Computed values

Task: estimate the r2SCAN result for Ge1 Si3 (P3m1, #156) (ε_[0001] = -0.5%, uniaxial).
Answer: mean transverse strain 0.067 %

Q: What does PBEsol give for B2 P1 Sb1 (R3m, #160) (ε_[0001] = -3%, uniaxial)?
A: The mean transverse strain is 0.425 %.

Task: estimate the PBEsol result for potassium zinc arsenide (KZnAs) (P6_3/mmc, #194) (ε_[0001] = +0.5%, uniaxial).
Answer: mean transverse strain -0.031 %

Q: What does PBEsol give for hexagonal InGaO3 (P63/mmc) (-0.8% uniaxial strain along [0001])?
A: The mean transverse strain is 0.255 %.